Simulation summary

orthorhombic Nb2Pd in Fmmm, No. 69 | PBEsol+DMFT | electronic specific heat coefficient C_el/T: 5.298 mJ/(mol K²)
orthorhombic CrUSe3 in Pnma, No. 62 | r²SCAN | isochoric heat capacity C_V at T = 50 K: 48.5 J/(mol K) | isochoric heat capacity C_V at T = 100 K: 91.0 J/(mol K) | isochoric heat capacity C_V at T = 200 K: 114.5 J/(mol K) | isochoric heat capacity C_V at T = 298 K: 120.0 J/(mol K) | isochoric heat capacity C_V at T = 600 K: 123.5 J/(mol K) | isochoric heat capacity C_V at T = 1000 K: 124.5 J/(mol K)
tetragonal SrScP in P4/nmm, No. 129 | r2SCAN+rVV10 | E_hull: 104 meV/atom | atomization energy per atom: 4.29 eV per atom | electronic density of states at the Fermi level N(E_F): 0.47 per eV per atom | γ_bare: 3.33 mJ/(mol K²) | crystal density: 3.19 g cm⁻³
2H-tungsten diselenide (WSe2) | r2SCAN+rVV10 | vibrational entropy S_vib at T = 50 K: 7.8 J/(mol K) | vibrational entropy S_vib at T = 100 K: 27.6 J/(mol K) | vibrational entropy S_vib at T = 200 K: 64.8 J/(mol K) | vibrational entropy S_vib at T = 298 K: 91.5 J/(mol K) | vibrational entropy S_vib at T = 600 K: 141.6 J/(mol K) | vibrational entropy S_vib at T = 1000 K: 179.4 J/(mol K); vs experiment: standard entropy = 89.9 J/(mol K) (powder, 298.15 K, heat capacity extrapolated from 60 K to 0 K, uncertain, heat capacity integration)
Ca2SeS in R-3m | r²SCAN | vibrational entropy S_vib at T = 50 K: 8.4 J/(mol K) | vibrational entropy S_vib at T = 100 K: 36.8 J/(mol K) | vibrational entropy S_vib at T = 200 K: 89.2 J/(mol K) | vibrational entropy S_vib at T = 298 K: 125.2 J/(mol K) | vibrational entropy S_vib at T = 600 K: 192.8 J/(mol K) | vibrational entropy S_vib at T = 1000 K: 243.2 J/(mol K)
tetragonal MgPd12Au3 in P4/mmm, No. 123 | r²SCAN | E_hull: 10 meV/atom | atomization energy per atom: 3.99 eV per atom | electronic density of states at the Fermi level N(E_F): 1.06 per eV per atom | γ_bare: 40.0 mJ/(mol K²) | crystal density: 12.72 g cm⁻³ | formation energy with SOC: -0.171 eV per atom
hexagonal Co3Al9Si in P63/mmc, No. 194 | r²SCAN | E_hull: 8 meV/atom | atomization energy per atom: 4.27 eV per atom | electronic density of states at the Fermi level N(E_F): 0.24 per eV per atom | γ_bare: 7.3 mJ/(mol K²) | crystal density: 4.25 g cm⁻³
Sc6As3P2Te in C2/m | r²SCAN | E_hull: 36 meV/atom | atomization energy per atom: 5.07 eV per atom | electronic density of states at the Fermi level N(E_F): 0.19 per eV per atom | γ_bare: 5.4 mJ/(mol K²) | crystal density: 4.57 g cm⁻³ | formation energy with SOC: -1.588 eV per atom
orthorhombic Zr5Co2Pd2 in Cmce, No. 64 | r²SCAN | E_hull: 108 meV/atom | atomization energy per atom: 5.47 eV per atom | electronic density of states at the Fermi level N(E_F): 0.73 per eV per atom | γ_bare: 15.39 mJ/(mol K²) | crystal density: 7.89 g cm⁻³
cubic TaTiW2 in Fm-3m, No. 225 | PET-OMAD-S (machine-learned potential) | lowest optical phonon frequency at Γ (imaginary shown as negative): 108.8 1/cm | mean linear thermal expansivity at 300 K: 6.911 ppm/K | Grüneisen parameter at 300 K: 1.740 | C_p at 300 K: 95.92 J/(mol K) | S_298.15: 142.88 J/(mol K)
hexagonal aluminum diboride (AlB2) in P6/mmm, No. 191 | GGA-PBEsol | lowest optical phonon frequency at Γ (imaginary shown as negative): 295.4 1/cm | mean linear thermal expansivity at 300 K: 9.009 ppm/K | in-plane (⊥ c) coefficient of linear thermal expansion at 300 K: 5.729 ppm/K | linear thermal expansivity along c at 300 K: 15.57 ppm/K | Grüneisen parameter at 300 K: 1.614 | C_p at 300 K: 48.54 J/(mol K); vs experiment: heat capacity = 43.64 J/(mol K) (AlB2 type)
tetragonal ordered In0.2Al0.8N in I-4, No. 82 | r2SCAN+rVV10, quasi-harmonic to first order, at constant pressure, with the electrons' part, if any | constant-pressure heat capacity C_p at 300 K computed with the r2SCAN functional: 32.0 J/(mol K)
monoclinic Cs2NaVO4 in P21/m, No. 11 | r2SCAN+rVV10, quasi-harmonic to first order, at constant pressure, with the electrons' part, if any | constant-pressure heat capacity C_p at 300 K computed with the r2SCAN functional: 168.0 J/(mol K)
orthorhombic CoPd2Se4 in Imma, No. 74 | r²SCAN | E_hull: 20 meV/atom | atomization energy per atom: 3.64 eV per atom | electronic density of states at the Fermi level N(E_F): 0.41 per eV per atom | γ_bare: 6.72 mJ/(mol K²) | crystal density: 7.15 g cm⁻³
orthorhombic TiPd3Au2 in Cmmm, No. 65 | r²SCAN | E_hull: 0.0 meV/atom | atomization energy per atom: 4.43 eV per atom | electronic density of states at the Fermi level N(E_F): 0.46 per eV per atom | γ_bare: 6.54 mJ/(mol K²) | crystal density: 13.42 g cm⁻³ | formation energy with SOC: -0.467 eV per atom
monoclinic SrBi2O4 in C2/m, No. 12 | r2SCAN+rVV10 | vibrational entropy S_vib at T = 50 K: 26.6 J/(mol K) | vibrational entropy S_vib at T = 100 K: 71.4 J/(mol K) | vibrational entropy S_vib at T = 200 K: 144.2 J/(mol K) | vibrational entropy S_vib at T = 298 K: 199.5 J/(mol K) | vibrational entropy S_vib at T = 600 K: 310.1 J/(mol K) | vibrational entropy S_vib at T = 1000 K: 396.9 J/(mol K); vs experiment: standard entropy = 206.1 J/(mol K) (298.15 K, low-temperature heat capacity)
monoclinic Li4Ni3Cr3Te2O16 in Cm, No. 8 | r2SCAN+U | E_hull: 19 meV/atom | electronic density of states at the Fermi level N(E_F): 0.15 per eV per atom | γ_bare: 9.8 mJ/(mol K²) | crystal density: 5.12 g cm⁻³ | formation energy with SOC: -1.800 eV per atom
TiPd in P4/mmm | r²SCAN | E_hull: 9 meV/atom | atomization energy per atom: 4.94 eV per atom | electronic density of states at the Fermi level N(E_F): 0.82 per eV per atom | γ_bare: 3.84 mJ/(mol K²) | crystal density: 8.30 g cm⁻³
tetragonal Ni2RuAl3 in P4/mmm, No. 123 | r²SCAN | E_hull: 33 meV/atom | atomization energy per atom: 5.11 eV per atom | electronic density of states at the Fermi level N(E_F): 0.32 per eV per atom | γ_bare: 4.56 mJ/(mol K²) | crystal density: 6.72 g cm⁻³
a-Co-Fe-Y-B (11 at.% Fe, 10 at.% Y and 5 at.% B, balance Co) | r²SCAN (remark: a learned potential made the glass) | lattice vibrational entropy at 300 K: 3.70 k_B per atom | zero-point energy (ZPE): 36.4 meV/atom
monoclinic ordered Ga0.7Al0.3 in C2/m, No. 12 | r²SCAN | E_hull: 124 meV/atom | atomization energy per atom: 2.94 eV per atom | electronic density of states at the Fermi level N(E_F): 0.36 per eV per atom | γ_bare: 0.86 mJ/(mol K²) | crystal density: 5.54 g cm⁻³
tetragonal Zr2PdBe2 in P4/mbm, No. 127 | r²SCAN | E_hull: 0.0 meV/atom | atomization energy per atom: 5.03 eV per atom | electronic density of states at the Fermi level N(E_F): 0.63 per eV per atom | γ_bare: 7.40 mJ/(mol K²) | crystal density: 6.64 g cm⁻³
rhombohedral AgMnSe2 in R3m, No. 160 | r²SCAN | E_hull: 30 meV/atom | atomization energy per atom: 3.30 eV per atom | electronic density of states at the Fermi level N(E_F): 0.40 per eV per atom | γ_bare: 3.76 mJ/(mol K²) | crystal density: 6.10 g cm⁻³
monoclinic Sc8MgAg2 in C2/m, No. 12 | r²SCAN | E_hull: 65 meV/atom | atomization energy per atom: 3.66 eV per atom | electronic density of states at the Fermi level N(E_F): 1.10 per eV per atom | γ_bare: 28.5 mJ/(mol K²) | crystal density: 3.95 g cm⁻³
cubic SrCaAgSn in F-43m, No. 216 | r²SCAN | E_hull: 87 meV/atom | atomization energy per atom: 3.04 eV per atom | electronic density of states at the Fermi level N(E_F): 0.55 per eV per atom | γ_bare: 5.20 mJ/(mol K²) | crystal density: 5.09 g cm⁻³ | formation energy with SOC: -0.536 eV per atom
tetragonal RuCo4Al5 in P4/mmm, No. 123 | PBEsol+DMFT | electronic specific heat coefficient C_el/T: 9.73 mJ/(mol K²)
rhombohedral V2GaC in R3m, No. 160 | PBEsol+DMFT | electronic specific heat coefficient C_el/T: 5.920 mJ/(mol K²)
SrCeI4 in C2/c | r²SCAN | E_hull: 0.0 meV/atom | atomization energy per atom: 3.57 eV per atom | electronic density of states at the Fermi level N(E_F): 0.70 per eV per atom | γ_bare: 9.90 mJ/(mol K²) | crystal density: 5.07 g cm⁻³ | formation energy with SOC: -1.750 eV per atom
rhombohedral TiInSeS in R3m, No. 160, on the lattice of ZrInSeS | PBEsol+DMFT | electronic specific heat coefficient C_el/T: 11.316 mJ/(mol K²)
hexagonal Y3Mg7Ru in P63/mmc, No. 194 | r²SCAN | vibrational entropy S_vib at T = 50 K: 35 J/(mol K) | vibrational entropy S_vib at T = 100 K: 125 J/(mol K) | vibrational entropy S_vib at T = 200 K: 275 J/(mol K) | vibrational entropy S_vib at T = 298 K: 376 J/(mol K) | vibrational entropy S_vib at T = 600 K: 562 J/(mol K) | vibrational entropy S_vib at T = 1000 K: 702 J/(mol K)
orthorhombic Y2HfN3 in Immm, No. 71 | r²SCAN | E_hull: 22 meV/atom | atomization energy per atom: 6.79 eV per atom | electronic density of states at the Fermi level N(E_F): 0.18 per eV per atom | γ_bare: 2.52 mJ/(mol K²) | crystal density: 8.22 g cm⁻³ | formation energy with SOC: -1.956 eV per atom
orthorhombic Fe3IrPt4 in Pmma, No. 51 | r²SCAN | E_hull: 45 meV/atom | atomization energy per atom: 5.73 eV per atom | electronic density of states at the Fermi level N(E_F): 0.56 per eV per atom | γ_bare: 10.64 mJ/(mol K²) | crystal density: 16.72 g cm⁻³ | formation energy with SOC: -0.236 eV per atom